DFT results

We ran a calculation of effective masses (r²SCAN on HSE06's structure, without spin-orbit coupling) on F4K3Tl in #221 and found that its mean hole mass is 0.63 mₑ, its density-of-states mass of the electrons is 2.05 mₑ, its electron mass in the lightest direction is 0.75 mₑ, its electron mass in the heaviest direction is 0.75 mₑ, its electrons' distance to the next band at their edge is 1.58 eV and its density-of-states mass of the holes is 0.61 mₑ.
When As2CaPd2 in #139 is calculated with r²SCAN+rVV10, the volume is 18.7 Å³ per atom.
In the lab, Zr(SO4)2 (Pnma) shows a formation enthalpy of -2217.1 kJ/mol (298 K). We ran PBEsol on Zr(SO4)2 in P-3m1 and found that its formation energy is -1.98 eV per atom.
We ran r2SCAN on cubic perovskite thallium cadmium fluoride and found that its electronic permittivity by r2SCAN is 3.04.
When Br6IrRu in #162 is calculated with r²SCAN+rVV10, the calculated band gap is 0.67 eV.
We ran r²SCAN+rVV10 on B2Cl9Li3 in #2 and found that its density is 2.00 g/cm³, its energy above competing phases is 26 meV/atom and its cohesive energy is 3.65 eV/atom.
We ran PBEsol on ordered Sn0.125Si0.875 in #156 and found that its calculated band gap is 0.00 eV.
When a sheet of I-Cu2WS4 in I-42m (2 layers) is calculated with LDA, the cleavage energy is 0.33 J/m².